First-principles data

- Bi1 La1 Ni1 (space group F-43m, cubic): HSE06 unit cell volume (Z = 4) 299.0 Å³, volume per atom 24.91 Å³
- Cu2ZnGeSe4 (CZGeSe) (space group Fmm2, orthorhombic): PET-OMAD-S+D3(BJ) (machine-learned potential) unit cell volume 661.2 Å³, number of atoms in the cell 32, volume per atom 20.66 Å³
- cubic barium dichloride (space group Fm-3m, cubic): PET-OMAD-S+D3(BJ) (machine-learned potential) unit cell volume (12 atoms) 367.8 Å³
- Ag1 Br4 Cu1 (space group P42/m, tetragonal): r2SCAN+rVV10 unit cell volume (Z = 2) 375.8 Å³
- Ir1 Lu2 O5 (space group C2/m, monoclinic): r2SCAN unit cell volume (32 atoms) 406.4 Å³, volume per atom 12.70 Å³
- Cu4 In3 Sb1 (space group Cmmm, orthorhombic): PET-OMat-S (machine-learned potential) unit cell volume (16 atoms) 317.7 Å³
- K2 O12 P4 Sr1 (space group I-4, tetragonal): PBE0 unit cell volume 579.9 Å³, number of atoms in the cell 38
- Al2 C2 Nb1 Zr3 (space group P3m1, trigonal): PBEsol unit cell volume (Z = 1) 129.6 Å³, volume per atom 16.20 Å³